Computed values

MnRuPdAl (space group F-43m); PBEsol (remark: not the ground state); total magnetic moment 3.99 μB per formula unit
Sn2(PO4)2(SO4) (space group Cc); r2SCANh; total magnetization 0.00 μB per formula unit